With PBEsol, we obtain for Au₅Cu₄Ge in P4/mmm a density of electronic states g(E) within roughly 0.2 eV on either side of the Fermi level of 0.293 states/eV per atom.
With r²SCAN, we obtain for double perovskite LiSm₂OsO₆ (at T = 300 K) a frequency ω at which the normalized cumulative κL of 100 nm grains reaches 50% of 61 cm^-1 and a frequency ω at which the normalized cumulative κL of 100 nm grains reaches 90% of 160 cm^-1.